r2SCAN+rVV10 gives SrAgVTe<sub>3</sub> [P2<sub>1</sub>/m, No. 11] a net magnetization of 0.14 T and a spin polarization at the Fermi level of 88 %.
r2SCAN with HSE06's shift gives amorphous Nb30Ti27Ta26La17 oxide (remark: a learned potential made the glass) a theoretical Tauc-plot optical bandgap of 4.301 eV and a refractive index (633 nm) of 2.177.
HSE06 + spin-orbit coupling gives conduction electrons in CsCd(NO<sub>2</sub>)<sub>3</sub> [R3, No. 146] (remark: The electrons are so heavy that they may hop rather than move in bands, which the calculation assumes) a S (300 K, doping 1e+18 cm⁻³) of -846 μV K⁻¹, a S (300 K, doping 1e+19 cm⁻³) of -648 μV K⁻¹, a S (300 K, doping 1e+20 cm⁻³) of -449 μV K⁻¹ and a S (300 K, doping 1e+21 cm⁻³) of -250 μV K⁻¹.
r2SCAN predicts that KYS<sub>2</sub> [R-3m, No. 166] (-1% isotropic strain within the (11-20) plane) (remark: without LO-TO splitting) has a highest-frequency Γ mode without LO–TO splitting of 278 1/cm.
SevenNet-0 (machine-learned potential) predicts that IrNi<sub>5</sub> [Cmmm, No. 65] has a lowest zone-center optical phonon frequency (negative if imaginary) of 139.4 1/cm.
PBEsol predicts that Si<sub>5</sub>GeSn<sub>4</sub> [I-4m2, No. 119] has a lowest zone-center optical phonon frequency (negative if imaginary) of 54.35 1/cm.
r2SCAN+rVV10 predicts that K<sub>4</sub>SiS<sub>4</sub> [P4<sub>2</sub>/nmc, No. 137] has a dE_g/dP of 149 meV/GPa, a theoretical ∂E<sub>g</sub>/∂(ln V) of -3.83 eV, a theoretical derivative of the smallest direct gap with respect to ln V of -3.83 eV and an inverse volume compressibility of 25.6 GPa.
HSE06 predicts that Ag<sub>3</sub>In<sub>2</sub> [P-3m1, No. 164] has a density of states within about 0.2 eV of the Fermi energy of 0.232 states/eV per atom.
r2SCAN predicts that Ba<sub>3</sub>Ga(BO<sub>3</sub>)<sub>3</sub> [R-3, No. 148] has a ΔE<sub>f</sub> of -2.8 eV/atom.
r2SCAN gives GaZrF5 [C2/c] a mean atoms-in-molecules (AIM) charge on Ga of 0.92 e, a mean atoms-in-molecules (AIM) charge on Zr of 2.88 e and a mean atoms-in-molecules (AIM) charge on F of -0.76 e.
r2SCAN gives Fe<sub>15</sub>Si [Pm-3m, No. 221] a shear modulus μ of 66.5 GPa, a modulus of elasticity of 177 GPa, a ν of 0.33, a mass density of 7.72 g/cc, an inverse volume compressibility of 177 GPa and an A<sub>U</sub> of 1.3.
r2SCAN + spin-orbit coupling gives holes in CsPrS2 [R-3m] a maximum PF/τ at room temperature of 14 ×10¹⁰ W/(m K² s), a maximum PF/τ at 600 K of 37 ×10¹⁰ W/(m K² s) and a maximum PF/τ at 900 K of 55 ×10¹⁰ W/(m K² s).